DFT results

crystal; symmetry; method; result
trigonal CuNiCo; No. 156; PBE; unit-cell volume (Z = 1) 33.71 Å³
trigonal Sn₃Ge₂S₁₀; No. 164; vdW-DF3-opt1; "unit-cell volume 319.7 Å³; number of formula units Z 1"
Ta2Pd5RuSi4; I4/mmm; PET-MAD-S 1.6 (machine-learned potential); "unit-cell volume 343.3 Å³; number of atoms in the cell 24"
hexagonal IrKS₂; No. 194; vdW-DF-cx; "unit-cell volume 157.5 Å³; number of atoms in the cell 8"
NaBaAgHfS4; P-42c; MS1; unit-cell volume (16 atoms) 419.5 Å³
cubic Ir₂HfMg; No. 225; PBEsol; "unit-cell volume 251.8 Å³; number of atoms in the cell 16"
orthorhombic CaBeO₄H₄; No. 43; r2SCAN+rVV10; unit-cell volume (80 atoms) 658.4 Å³
cubic MgCa; No. 221; PBE+D3(BJ); "unit-cell volume (Z = 1) 61.52 Å³; volume per atom 30.76 Å³"